orthorhombic TlRa₂Ca₃Cu₄O₁₁ [Pmm2] by r²SCAN -> atomic volume 13.7 Å^3/atom
rhombohedral ordered Hf₀.₅Zr₀.₅RhAs [R3m] by r²SCAN -> atomic volume 18.5 Å^3/atom
monoclinic C₁₀H₁₈CaCl₂N₂O₄ [P2₁/c] by r2SCAN+rVV10 -> atomic volume 9.3 Å^3/atom
monoclinic Mg₄BiSbN₆ [Cm] by r²SCAN -> atomic volume 14.0 Å^3/atom
Sc4MgMn [F-43m] by GGA-PBEsol -> atomic volume 20.9 Å^3/atom
RhPdNi2Sn2 [P4mm] by PET-OMat-S (machine-learned potential) -> atomic volume 15.9 Å^3/atom
monoclinic V₃WO₄(PO₄)₄ [P2] by r2SCAN+U+rVV10 -> atomic volume 11.0 Å^3/atom
orthorhombic BaMg₅Au₃ [Cmcm] by r²SCAN -> atomic volume 23.7 Å^3/atom
tetragonal YCo₂Sb₂ [P4/nmm] by r²SCAN -> atomic volume 18.8 Å^3/atom
Na2InAlSe4 [I-4] by r²SCAN -> atomic volume 28.2 Å^3/atom
Y3PdPtAgIn3 [P-6] by r²SCAN -> atomic volume 22.1 Å^3/atom
Ta2V3 [Fmmm], at 8 GPa by SevenNet-0 (machine-learned potential) -> atomic volume 14.7 Å^3/atom
tetragonal CrNi₂Pt [I4̄m2] by r²SCAN -> atomic volume 12.3 Å^3/atom
NiAlF6 [R-3] by PET-OMat-S (machine-learned potential) -> atomic volume 11.5 Å^3/atom
orthorhombic Ag₂ZnSiS₄ [Pmn2₁] by PBEsol+D3 -> atomic volume 19.5 Å^3/atom
tetragonal NbV₄Co₅ [P4/mmm] by GGA-PBEsol -> atomic volume 11.7 Å^3/atom